Calculations on the point defect V$_\text{Zr}$ in monoclinic zirconium(IV) oxide (space group P2$_{1}$/c) with HSE (remark: the host may rearrange around v_Zr(-1); v_Zr can rearrange into a lower defect) yield a net spin moment (charge -1) of 1 μB.
With r2SCAN+U+rVV10, we obtain for manganese(IV) oxide (space group R$\bar{3}$m) an effective density of valence states at 300 K of 4.8e+20 per cm³, a distance to the next valence band of its spin of 0.44 eV and a distance to the valence top of the other spin of 0.16 eV.
Calculations on N$_{6}$PZr$_{3}$ (space group Cmc2$_{1}$) with r²SCAN yield an elastic constant (C44) of 106 GPa, an elastic constant (C55) of 105 GPa and an elastic constant (C66) of 51.7 GPa.
With r2SCAN+rVV10, we obtain for C$_{8}$H$_{13}$NO$_{3}$S (space group P2$_{1}$) an electrons per atom (filled shells, C 2p) of 2.7, a band centre from the valence band top (filled shells, C 2p) of -4.56 eV, an electrons per atom (filled shells, H 1s) of 0.7, a band centre from the valence band top (filled shells, H 1s) of -5.35 eV, an electrons per atom (filled shells, O 2p) of 4.6 and a band centre from the valence band top (filled shells, O 2p) of -3.52 eV.
Calculations on the calcium copper tin oxide CaCu$_{3}$Sn$_{4}$O$_{12}$ (space group Im$\bar{3}$) with r2SCAN+U yield a density of 6.62 g/cm³ and an energy above competing phases of 21 meV/atom.
With HSE, we obtain for the Be$_\text{Ga}$–V$_\text{O}$ pair in monoclinic gallium sesquioxide a net spin moment (charge +1) of 0 μB and a net spin moment (charge -1) of 0 μB.
Calculations on Se$_{3}$Sr$_{4}$Te (space group P2/c) with r2SCAN+rVV10 yield a vibrational free energy (50 K) of 20 meV/atom, a vibrational free energy (100 K) of 14 meV/atom, a vibrational free energy (200 K) of -12 meV/atom, a vibrational free energy (298 K) of -49 meV/atom, a vibrational free energy (600 K) of -210 meV/atom and a vibrational free energy (1000 K) of -482 meV/atom.
With r²SCAN, we obtain for Sb as a dilute alloying solute in inverse perovskite AlNTi$_{3}$ (remark: it replaces Al; with a chemical potential of -0.78 eV for the replaced atom) a heat of solution from its element of -0.17 eV.
With r2SCAN + spin-orbit coupling, we obtain for C$_{14}$H$_{2}$F$_{10}$N$_{2}$ (space group P2$_{1}$/c) a r2SCAN gap with the coupling of 2.52 eV.
With r²SCAN, we obtain for niobium(II) sulfide (space group P$\bar{6}$m2) a shear modulus of 106 GPa and a Young's modulus of 269 GPa.
Calculations on intermetallic CaMg$_{2}$Cu (space group Cmcm) with r²SCAN yield a shear modulus of 21.0 GPa, a Young's modulus of 53.8 GPa, a Poisson ratio of 0.28, a density of 2.76 g/cm³, a hydrostatic bulk modulus of 40.4 GPa and a universal anisotropy index of 1.2.
Calculations on intermetallic Na$_{2}$Li$_{2}$Zn$_{15}$ (space group R$\bar{3}$m) with r²SCAN yield a formation energy of -0.10 eV/atom.
With r²SCAN, we obtain for Ta4GeB2As (space group P-6m2) an interband ε2 (3 eV) of 13 and an interband ε2 (5 eV) of 14.
With HSE, we obtain for the calcium cadmium tin nitride Ca$_{2}$CdSnN (space group P4/mmm) a calculated band gap of 0.00 eV.
With r²SCAN, we obtain for GeHf$_{3}$O$_{8}$ (space group I$\bar{4}$2m) a vibrational free energy (50 K) of 72 meV/atom, a vibrational free energy (100 K) of 70 meV/atom, a vibrational free energy (200 K) of 61 meV/atom, a vibrational free energy (298 K) of 46 meV/atom, a vibrational free energy (600 K) of -37 meV/atom and a vibrational free energy (1000 K) of -202 meV/atom.
With r2SCAN+rVV10, we obtain for amorphous Sr-doped SiO$_{2}$ (23 cation % Sr) (remark: a learned potential made the glass; the cells have voids) a Cahill-Pohl minimum thermal conductivity at 300 K of 0.91 W/(m K), a Cahill-Pohl minimum thermal conductivity at high temperature of 1.0 W/(m K), a longitudinal speed of sound of 5.06 km/s and a transverse speed of sound of 2.95 km/s.